Computed values

DFT (PBEsol) predicts that monoclinic SnGe2Si2C [Cm] has a reflectance R at λ = 589 nm of 42.35 %, a RI at 589 nm of 4.239, an imaginary part of the refractive index at 589 nm of 1.402, a RI at 193 nm of 0.975 and an imaginary part of the refractive index at 193 nm of 2.637.
DFT (r2SCAN) gives tetragonal HfNi4Al8 [I4/mmm] a Hf 5d contribution to N(E_F) in states per eV per Hf atom of 1.27, a Ni 3d contribution to N(E_F) in states per eV per Ni atom of 0.49 and an Al 3p contribution to N(E_F) in states per eV per Al atom of 0.20.